With r2SCAN+rVV10, we obtain for C2H8CdN4O8Re2S2 [P-1] an electron DOS effective mass of 9.2 mₑ, a Nc at 300 K of 6.9e+20 cm^-3, an energy difference between the first and second conduction bands of 0.04 eV, a valence-band hole effective mass of 6.0 mₑ, a hole DOS effective mass of 8.0 mₑ and an effective density of states in the valence band at 300 K of 5.7e+20 cm^-3.

Calculations on Zn2GeSe4 [I-42m] with r²SCAN yield an electron DOS effective mass of 0.32 mₑ, a Nc at 300 K of 4.5e+18 cm^-3, an energy difference between the first and second conduction bands of 0.98 eV, a valence-band hole effective mass of 0.90 mₑ, a hole DOS effective mass of 2.4 mₑ and an effective density of states in the valence band at 300 K of 9.1e+19 cm^-3.

With r2SCAN+U, we obtain for BiFe(SeO3)3 [P212121] an electron DOS effective mass of 16 mₑ, a Nc at 300 K of 1.7e+21 cm^-3, a gap to the next-higher conduction band in the same spin channel of 0.00 eV, a valence-band hole effective mass of 8.6 mₑ, a hole DOS effective mass of 9.3 mₑ and an effective density of states in the valence band at 300 K of 7.1e+20 cm^-3.

With r2SCAN+rVV10, we obtain for C14H14CuN8O12 [P-1] an electron DOS effective mass of 12 mₑ, a Nc at 300 K of 1e+21 cm^-3, a gap to the next-higher conduction band in the same spin channel of 0.39 eV, an exchange splitting between the conduction band minima of the two spin channels of 0.42 eV, a hole DOS effective mass of 10 mₑ and an effective density of states in the valence band at 300 K of 8.5e+20 cm^-3.

Calculations on ZnFeTi(PO4)3 [R3c] with r2SCAN+U yield an electron DOS effective mass of 15 mₑ, a Nc at 300 K of 1.5e+21 cm^-3, a gap to the next-higher conduction band in the same spin channel of 0.06 eV, a valence-band hole effective mass of 3.0 mₑ, a hole DOS effective mass of 3.3 mₑ and an effective density of states in the valence band at 300 K of 1.5e+20 cm^-3.

Calculations on RbBe4P3 [P4/mmm] with r²SCAN yield an electron DOS effective mass of 0.41 mₑ, a Nc at 300 K of 6.7e+18 cm^-3, an energy difference between the first and second conduction bands of 1.22 eV, a valence-band hole effective mass of 0.42 mₑ, a hole DOS effective mass of 1.8 mₑ and an effective density of states in the valence band at 300 K of 6.3e+19 cm^-3.

With r2SCAN+U+rVV10, we obtain for Rb2MoI2Br4 [C2/m] an electron DOS effective mass of 2.5 mₑ, a Nc at 300 K of 9.8e+19 cm^-3, a gap to the next-higher conduction band in the same spin channel of 1.29 eV, a valence-band hole effective mass of 1.6 mₑ, a hole DOS effective mass of 3.6 mₑ and an effective density of states in the valence band at 300 K of 1.7e+20 cm^-3.

With r²SCAN, we obtain for ZnAlON [Pca21] an electron DOS effective mass of 0.31 mₑ, a Nc at 300 K of 4.3e+18 cm^-3, an energy difference between the first and second conduction bands of 3.60 eV, a valence-band hole effective mass of 1.4 mₑ, a hole DOS effective mass of 2.5 mₑ and an effective density of states in the valence band at 300 K of 9.8e+19 cm^-3.